Ba2CuTeO6 (C2/m)
functional: rev-vdW-DF2
formation energy: -1.94 eV per atom

FeCo2In (P4/mmm)
functional: r2SCAN meta-GGA
formation energy: 0.07 eV per atom

Ag2ScGaSe4 (I-4)
functional: r2SCAN+rVV10
mean on site force constant (Ag): 49 N/m
mean on site force constant (Sc): 157 N/m
mean on site force constant (Ga): 152 N/m
mean on site force constant (Se): 124 N/m

Na4CdOF4 (P4/nmm)
functional: G0W0@HSE06
least direct gap by G0W0 from HSE06: 4.73 eV
excess of the least direct gap over the band gap by G0W0 from HSE06: 1.71 eV

BaGe2F6 (C2/c)
functional: r2SCAN meta-GGA
static dielectric constant: 7.3

kukharenkoite Ba2Ce(CO3)3F
functional: r2SCAN+U
electron mass (along b): 25 m_e

BaLa2MnS5 (I4/mcm)
functional: r2SCAN+SOC
magnetic anisotropy constant: 0.068 MJ/m³
magnetic anisotropy energy: 0.095 meV per magnetic atom

Ca2RuPt3Ge4 (P-4m2)
functional: r2SCAN meta-GGA
electrons per atom (filled shells, Ru 4d): 7.6
band centre from the Fermi level (filled shells, Ru 4d): -2.23 eV
electrons per atom (filled shells, Pt 5d): 9.0
band centre from the Fermi level (filled shells, Pt 5d): -4.06 eV
electrons per atom (filled shells, Ge 4s): 1.5
band centre from the Fermi level (filled shells, Ge 4s): -9.21 eV

In2VAsSe6 (P2/c)
functional: r2SCAN+rVV10
remark: the magnetic order is undecided
largest atomic moment: 2.36 μB
magnetisation: 0.13 T
size of the spin polarisation at Fermi level: 48 %

Nb3Mo3Ge2 (R32)
functional: r2SCAN meta-GGA
bulk modulus: 219 GPa

NaTlP2O7 (P-1)
functional: r2SCAN meta-GGA
formation energy: -2.08 eV per atom

Y2Rh3In (P-3m1)
functional: r2SCAN meta-GGA
absorption of a small sphere in water (400 to 700 nm): 19 μm²/μm³
absorption of a small sphere in water (700 to 1350 nm): 5.9 μm²/μm³